With PBE+D3(BJ), we obtain for a sheet of SiSSe [P3m1] (3 ML) a cleavage energy Ecl of 0.40 J m⁻². Calculations on a sheet of BiSbSTe2 [R3m] (3 ML) with MACE-MPA-0+D3(BJ) (machine-learned potential) yield a cleavage energy Ecl of 0.48 J m⁻². Calculations on a sheet of FeCoTe2 [P-4m2] (3 ML) with rev-vdW-DF2 (remark: doubtful) yield a cleavage energy Ecl of 0.46 J m⁻². Calculations on a sheet of MgPb3I8 [P2/m] (1-layer) with PBEsol+D3 yield a cleavage energy Ecl of 0.25 J m⁻².